Ga₂IrSc in Cmcm by r2SCAN -> Sc 3d partial density of states at the Fermi level per eV per Sc atom 0.78, Ir 5d partial density of states at the Fermi level per eV per Ir atom 0.49, Ga 4s partial density of states at the Fermi level per eV per Ga atom 0.034, Ga 4p partial density of states at the Fermi level per eV per Ga atom 0.36
Cs3InBi2 in Ibam by r2SCAN+rVV10 shifted to the HSE06 gap -> long-wavelength limit of the optical refractive index n∞ 2.97, high-frequency relative permittivity 8.84, n at 589 nm 2.96, long-wavelength Δn 0.219, birefringence Δn at 589 nm 0.505, direct optical absorption onset E_onset at 1 μm⁻¹ 0.97 eV
ordered In₀.₅Ga₁.₅Sn in Cmcm by r2SCAN -> DOS at EF with SOC 0.41 per eV per atom
rhombohedral aluminium fluoride, substitutional titanium impurity at the aluminum site by r2SCAN with HSE06 band edges -> photoluminescence linewidth at 300 K for recombination of a valence-band hole with the defect in charge state 0 0.89 eV